Calculated properties

- gamma-InSe (R3m): rev-vdW-DF2 cell volume V (hexagonal axes) 358.6 Å³, number of atoms in the cell 12